Computed values

According to MACE-MPA-0 (machine-learned potential), monoclinic CoPdGeSi [#4] has a volume of the unit cell of 108.3 Å³ and a number of formula units Z of 2.

At the r2SCAN level, tetragonal BaSnHf2O6 [#123] shows a volume of the unit cell (10 atoms) of 142.9 Å³ and a volume per atom of 14.29 Å³.